DFT results

o-Zr₃N₄(100)/trigonal CdAs₂O₆(101̄0) heterointerface by r²SCAN+rVV10 with HSE06 band edges => valence band lineup (Zr₃N₄ measured from CdAs₂O₆) 3.17 eV, conduction band lineup (Zr₃N₄ measured from CdAs₂O₆) 0.90 eV
tetragonal AgTaF₆(001)/orthorhombic CsCuO(100) heterointerface by r²SCAN+rVV10 with HSE06 band edges => valence band lineup (AgTaF₆ measured from CsCuO) -3.87 eV, conduction band lineup (AgTaF₆ measured from CsCuO) -0.860 eV
hexagonal AlN(112̄0)/anosovite-type Ta₃N₅(110) heterointerface by r²SCAN+rVV10 with HSE06 band edges => valence band lineup (AlN measured from Ta₃N₅) -0.572 eV, conduction band lineup (AlN measured from Ta₃N₅) 2.84 eV
tetragonal ZnSnAs₂(101)/hexagonal WSe₂(0001) heterointerface by r²SCAN+rVV10 with HSE06 band edges => valence band lineup (ZnSnAs₂ measured from WSe₂) 0.200 eV, conduction band lineup (ZnSnAs₂ measured from WSe₂) -0.572 eV
tetragonal PtS(110)/cubic ZnFe₂O₄(111) heterointerface by r²SCAN+rVV10 with HSE06 band edges => valence band lineup (PtS measured from ZnFe₂O₄) 1.12 eV, conduction band lineup (PtS measured from ZnFe₂O₄) -0.20 eV
F-43m CuI(110) on F-43m CdS(110) by r²SCAN+rVV10 with HSE06 band edges => valence band lineup (CuI measured from CdS) 1.17 eV, conduction band lineup (CuI measured from CdS) 1.61 eV
R-3 La4Ti3O12(10-14) on Cmc21 SrBi2Ta2O9(100) by r²SCAN+rVV10 with HSE06 band edges => valence band lineup (La₄Ti₃O₁₂ measured from SrBi₂Ta₂O₉) -0.03 eV, conduction band lineup (La₄Ti₃O₁₂ measured from SrBi₂Ta₂O₉) 0.73 eV
orthorhombic Te₂SO₇(110)/hexagonal SrAgP(101̄2) heterointerface by r²SCAN+rVV10 with HSE06 band edges => valence band lineup (Te₂SO₇ measured from SrAgP) -3.65 eV, conduction band lineup (Te₂SO₇ measured from SrAgP) 0.228 eV
cubic RbH(100)/cubic SrS(100) heterointerface, fit 2 by r²SCAN+rVV10 with HSE06 band edges => valence band lineup (RbH measured from SrS) -0.872 eV, conduction band lineup (RbH measured from SrS) -0.387 eV
4H-CdBr₂(0001) [4H polytype]/trigonal Mg₄Ta₂O₉(0001) heterointerface by r²SCAN+rVV10 with HSE06 band edges => valence band lineup (CdBr₂ measured from Mg₄Ta₂O₉) -1.13 eV, conduction band lineup (CdBr₂ measured from Mg₄Ta₂O₉) -3.13 eV
trigonal La₂O₃(011̄1)/hexagonal YCuO₂(101̄0) heterointerface by r²SCAN+rVV10 with HSE06 band edges => valence band lineup (La₂O₃ measured from YCuO₂) -0.85 eV, conduction band lineup (La₂O₃ measured from YCuO₂) 0.50 eV
cubic Si(100)/tetragonal MgSiAs₂(001) heterointerface, fit 3 by r²SCAN+rVV10 with dielectric-dependent hybrid r²SCAN band edges (remark: this method missed its lab check) => valence band lineup (Si measured from MgSiAs₂) 0.65 eV, conduction band lineup (Si measured from MgSiAs₂) -0.21 eV